DFT results

Nb5CdGa3 in P6_3/mcm, hexagonal by r2SCAN+rVV10 => unit cell volume (Z = 2) 305.1 Å³
Cd4Te3Se in Pmm2, orthorhombic by r2SCAN+rVV10 => unit cell volume 263.6 Å³, number of formula units Z 1, volume per atom 32.95 Å³
cubic CdTe by DFT-PBE => unit-cell volume 289.8 Å³, number of atoms in the cell 8
CuFeSeS in Pna21 by DFT (r2SCAN) => cell volume (16 atoms) 312.8 Å³, volume per atom 19.55 Å³
Ni4GeSi3 in P4mm, tetragonal by DFT-PBEsol => volume of the conventional unit cell 93.59 Å³, number of formula units Z 1
BC8 Si by modified Tersoff (force field) => cell volume V 289.7 Å³, number of atoms in the cell 16
C10H24Mn2O14 in P-1 by r2SCAN+rVV10 => unit-cell volume 429.0 Å³, number of formula units Z 1, volume per atom 8.580 Å³
W2Re2SSe7 in Pm by rVV10 => volume of the unit cell 250.8 Å³, number of formula units Z 1
W2Ga3 in P4/m, tetragonal by DFT (r2SCAN) => conventional cell volume (10 atoms) 151.7 Å³
LaTe2 in Pmmn, orthorhombic by mBEEF => conventional cell volume (6 atoms) 191.7 Å³
BaLa5AlSnO2 in P4/mmm, tetragonal by r2SCAN+rVV10 => cell volume V 263.3 Å³, number of formula units Z 1, volume per atom 26.33 Å³
Cs3PtF in Pm-3m by r2SCAN+rVV10 => cell volume V 173.8 Å³, number of atoms in the cell 5, volume per atom 34.76 Å³
ZrPtSe3Te in P3m1 by HSE06+D3(BJ) => unit-cell volume (Z = 1) 137.2 Å³
Li2NbSbSe6 in R-3, rhombohedral by DFT-PBE => unit cell volume (hexagonal axes, Z = 3) 711.4 Å³
CuGa4MnSe8 in R3m, rhombohedral by PET-OMat-S (machine-learned potential) => unit-cell volume (hexagonal axes, Z = 3) 928.9 Å³
PdHBr4 in C2/c, monoclinic by r2SCAN+rVV10 => unit cell volume 666.2 Å³, number of atoms in the cell 24
NaNbV2O8 in P21/m by r2SCAN+rVV10 => unit cell volume 308.9 Å³, number of atoms in the cell 24, volume per atom 12.87 Å³
SnHf2SiO8 in Imm2 by DFT (r2SCAN) => cell volume 269.3 Å³, number of atoms in the cell 24
Li2PbHfSe4 in Pmm2 by DFT (LDA) => unit cell volume (8 atoms) 178.6 Å³
Ir2InB in Cmcm, orthorhombic by DFT (r2SCAN) => unit cell volume (16 atoms) 221.2 Å³
Y2Ni2S5 in Cmc2_1, orthorhombic by r2SCAN+rVV10 => conventional cell volume (36 atoms) 639.7 Å³, volume per atom 17.77 Å³
Zn4S2SeTe in Pm by Stillinger-Weber (force field) => volume of the conventional unit cell (8 atoms) 183.1 Å³
TiZrSe3Te in P3m1, trigonal by r2SCAN+rVV10 => unit cell volume (6 atoms) 149.9 Å³, volume per atom 24.98 Å³
WSnTe4 in P1 by rVV10 => unit-cell volume 183.1 Å³, number of atoms in the cell 6, volume per atom 30.52 Å³
SrCu2As4 in Fddd by DFT (r2SCAN) => cell volume (56 atoms) 1207 Å³
bct Sn in I4/mmm, tetragonal by DFT-PBEsol (remark: doubtful) => conventional cell volume 52.82 Å³, number of atoms in the cell 2
BeCdHgS3 in P3m1, trigonal by DFT (LDA) => volume of the unit cell 123.4 Å³, number of atoms in the cell 6
Cu3TaSe4 in P-43m, cubic by DFT-PBEsol => unit cell volume (8 atoms) 174.1 Å³, volume per atom 21.76 Å³
BaPbS2 in P2_1/c, monoclinic by DFT-PBE => cell volume V 504.8 Å³, number of atoms in the cell 16
Ba5P2OSe in P4/mmm, tetragonal by DFT-PBEsol => conventional cell volume 292.8 Å³, number of atoms in the cell 9
GeSiCSn in R3m by hybrid DFT (HSE06) => conventional cell volume (hexagonal axes) 220.9 Å³, number of atoms in the cell 12
GeCu3O4 in Pc, monoclinic by SevenNet-0 (machine-learned potential) => conventional cell volume 198.2 Å³, number of atoms in the cell 16